DFT results

Calculations on AgVI3 (R-3) with r2SCAN+U+rVV10 yield a Vzz at the Ag nucleus of 14.1 ×10²¹ V/m², an Ag quadrupolar asymmetry parameter ηQ of 0.00, a Vzz at the V nucleus of 0.165 ×10²¹ V/m², a V quadrupolar asymmetry parameter ηQ of 0.00, a V quadrupolar coupling constant CQ (absolute value) of 0.208 MHz and a position of the highest-frequency peak in the vanadium NQR spectrum of 0.044 MHz.
Calculations on LiCaGaN₂ (No. 14) with r²SCAN yield a Vzz at the Li nucleus of 0.151 ×10²¹ V/m², a Li quadrupolar asymmetry parameter ηQ of 0.77, a Li quadrupolar coupling constant CQ (absolute value) of 0.146 MHz, a position of the highest-frequency peak in the lithium NQR spectrum of 0.080 MHz, a Vzz at the Ca nucleus of -2.06 ×10²¹ V/m² and a Ca quadrupolar asymmetry parameter ηQ of 0.87.
Calculations on RhPtZn₄ (No. 12) with r²SCAN yield a Vzz at the Rh nucleus of -5.93 ×10²¹ V/m² and a Rh quadrupolar asymmetry parameter ηQ of 0.65.
Calculations on Rh₅PdGa₄ (No. 123) with r²SCAN yield a Vzz at the Pd nucleus of -0.65 ×10²¹ V/m², a Pd quadrupolar asymmetry parameter ηQ of 0.00, a Pd quadrupolar coupling constant CQ (absolute value) of 10.4 MHz and a position of the highest-frequency peak in the palladium NQR spectrum of 3.11 MHz.
Calculations on RbTl₂Sn₂Cl₇ (No. 44) with r2SCAN+rVV10 yield a Vzz at the Sn nucleus of -11.7 ×10²¹ V/m² and a Sn quadrupolar asymmetry parameter ηQ of 0.36.
Calculations on LaCuF₆ (No. 166) with r²SCAN yield a Vzz at the La nucleus of 2.49 ×10²¹ V/m², a La quadrupolar asymmetry parameter ηQ of 0.00, a La quadrupolar coupling constant CQ (absolute value) of 12.4 MHz, a position of the highest-frequency peak in the lanthanum NQR spectrum of 2.66 MHz, a Vzz at the Cu nucleus of 0.139 ×10²¹ V/m² and a Cu quadrupolar asymmetry parameter ηQ of 0.01.
With r²SCAN, we obtain for SrPt₅Ga₃ (No. 63) a Vzz at the Sr nucleus of 0.45 ×10²¹ V/m², a Sr quadrupolar asymmetry parameter ηQ of 0.89, a Sr quadrupolar coupling constant CQ (absolute value) of 3.35 MHz and a position of the highest-frequency peak in the strontium NQR spectrum of 0.520 MHz.
With r²SCAN, we obtain for AgCrTiS4 (I212121) a Vzz at the Ti nucleus of -1.71 ×10²¹ V/m², a Ti quadrupolar asymmetry parameter ηQ of 0.19, a Ti quadrupolar coupling constant CQ (absolute value) of 10.2 MHz and a position of the highest-frequency peak in the titanium NQR spectrum of 2.18 MHz.
With r2SCAN+rVV10, we obtain for TaNi₂Te₂S (No. 11) a Vzz at the Ta nucleus of -16.6 ×10²¹ V/m², a Ta quadrupolar asymmetry parameter ηQ of 0.05, a Ta quadrupolar coupling constant CQ (absolute value) of 1275 MHz, a position of the highest-frequency peak in the tantalum NQR spectrum of 273 MHz, a Vzz at the S nucleus of -8.16 ×10²¹ V/m² and a S quadrupolar asymmetry parameter ηQ of 0.41.
With r²SCAN, we obtain for FePdCu (P21/m) a Vzz at the Fe nucleus of 3.42 ×10²¹ V/m², a Fe quadrupolar asymmetry parameter ηQ of 0.37, a Vzz at the Pd nucleus of 1.19 ×10²¹ V/m², a Pd quadrupolar asymmetry parameter ηQ of 0.26, a Pd quadrupolar coupling constant CQ (absolute value) of 18.9 MHz and a position of the highest-frequency peak in the palladium NQR spectrum of 5.60 MHz.
Calculations on K₂Mn(OH)₆ (No. 148) with r2SCAN+U yield a Vzz at the K nucleus of -0.57 ×10²¹ V/m², a K quadrupolar asymmetry parameter ηQ of 0.00, a K quadrupolar coupling constant CQ (absolute value) of 0.831 MHz, a position of the highest-frequency peak in the potassium NQR spectrum of 0.415 MHz, a Vzz at the Mn nucleus of -0.64 ×10²¹ V/m² and a Mn quadrupolar asymmetry parameter ηQ of 0.00.
With r²SCAN, we obtain for Ag₃CuS₂ (No. 88) a Vzz at the Cu nucleus of -7.96 ×10²¹ V/m², a Cu quadrupolar asymmetry parameter ηQ of 0.13, a Cu quadrupolar coupling constant CQ (absolute value) of 42.4 MHz, a position of the highest-frequency peak in the copper NQR spectrum of 21.2 MHz, a Vzz at the S nucleus of 3.41 ×10²¹ V/m² and a S quadrupolar asymmetry parameter ηQ of 0.93.